First-principles data

K₂Ni(NO₃)₄ [#9], (201̄) face by r2SCAN+rVV10 (remark: from the mean of two faces 0.8 eV apart) -> surface electron affinity χ from a semilocal functional 3.92 eV, E_vac − E_VBM (semilocal DFT) 7.06 eV
NaLa(CO3)2 [Pmc21], (010) surface by r2SCAN+rVV10 (remark: a learned potential puts a cut that couldn't be used 0.09 J/m² lower) -> surface electron affinity χ from a semilocal functional 1.34 eV, E_vac − E_VBM (semilocal DFT) 6.18 eV